DFT results

At the r2SCAN level, a Ti4Sn(112) slab (P21/m, #11) shows a surface energy σ of 1.73 J m⁻². According to r2SCAN, the (101) facet of tricadmium silicate (Cd3SiO5) (P4/nmm, #129) (alternative termination) (remark: may be polar) has a surface energy σ of 1.51 J m⁻². According to r2SCAN+rVV10, the (110) facet of cadmium telluride (CdTe) has a surface energy σ of 0.37 J m⁻². According to r2SCAN+rVV10, a δ-Sb2Te(01-11) slab (terminated by half a plane of Te, with Sb beneath) has a surface energy σ of 0.50 J m⁻². According to vdW-DF-cx, an Ir4Cu(101) slab (I4/m, #87) (9.6 Å thick layer) (remark: doubtful: it includes the strain energy of another functional's geometry) has a surface energy σ of 3.73 J m⁻². At the EAM (force field) level, a Co4Pt2Cu(11-20) slab (R-3m, #166) (6.5 Å thick layer) shows a surface energy σ of 2.41 J m⁻². According to r2SCAN, a La5RuTe4(201) slab (C2/m, #12) has a surface energy σ of 0.56 J m⁻². According to r2SCAN+U, the (100) surface of Sr2IrVO6 (I4/m) has a surface energy σ of 1.28 J m⁻². At the r2SCAN level, a Cr4CoAlB4(001) slab (Pmm2, #25) shows a surface energy σ of 2.15 J m⁻². At the r2SCAN level, a Co3Pt5(110) slab (P4/mmm, #123) (5.7 Å thick layer) (remark: doubtful: it includes the strain energy of another functional's geometry) shows a surface energy σ of 2.18 J m⁻². According to r2SCAN+rVV10, a CuCd2AlTe4(001) slab (I-42m, #121) has a surface energy σ of 0.53 J m⁻². At the r2SCAN level, the (211) surface of AcAlO3 (Pm-3m) shows a surface energy σ of 1.55 J m⁻². According to r2SCAN+rVV10, the (111) surface of BiInO4 (P2/c) has a surface energy σ of 1.17 J m⁻². According to r2SCAN+rVV10, a BiSbTeSe2(01-18) slab (R3m, #160) has a surface energy σ of 0.35 J m⁻². According to r2SCAN+U, a Li3Ni5O10(10-3) slab (P1, #1) (remark: may be polar) has a surface energy σ of 0.89 J m⁻². At the r2SCAN level, a CoIrP(110) slab (F-43m, #216) (CoIrP-terminated, with CoIrP beneath) shows a surface energy σ of 2.10 J m⁻². According to r2SCAN, a CaZnPb(11-20) slab (P63mc, #186) (11.8 Å thick layer) has a surface energy σ of 0.82 J m⁻². According to r2SCAN+rVV10, a K6Bi2O(11-23) slab (R-3, #148) (remark: may be polar) has a surface energy σ of 0.31 J m⁻². At the r2SCAN level, the (001) surface of MnPd4 (I4/m) shows a surface energy σ of 1.71 J m⁻². According to r2SCAN, the (100) surface of MgGa2O4 (P4122) (ending in half a plane of Ga2O4 over MgGa3O4) has a surface energy σ of 1.88 J m⁻². At the PBEsol level, a LuMnCoSi2(102) slab (P4/nmm, #129) shows a surface energy σ of 2.28 J m⁻². At the r2SCAN level, the (10-11) surface of Pd3Al4Ge (R3m) shows a surface energy σ of 1.30 J m⁻². According to r2SCAN+rVV10, a Mg3Ga2S6(11-23) slab (R3, #146) has a surface energy σ of 0.64 J m⁻². At the PBEsol level, a MnRhAs(11-20) slab (P63mc, #186) (8.1 Å thick layer) shows a surface energy σ of 1.42 J m⁻².